Calculations on ReSTe<sub>3</sub>Ti [P3m1] with r2SCAN+rVV10 yield a unit cell volume (Z = 1) of 150.7 Å³. With r2SCAN, we obtain for cobalt disulphide (CoS<sub>2</sub>) [Pnma] a unit cell volume of 349.2 Å³, a number of formula units Z of 8 and a volume per atom of 14.55 Å³. Calculations on Ga<sub>2</sub>InSe<sub>2</sub>Te [P3m1] with MACE-MPA-0+D3(BJ) (machine-learned potential) yield a unit cell volume (12 atoms) of 335.6 Å³ and a volume per atom of 27.96 Å³. With GFN1-xTB (tight binding), we obtain for zinc-blende Sn<sub>0.5</sub>Ge<sub>0.5</sub> a unit cell volume (8 atoms) of 226.2 Å³.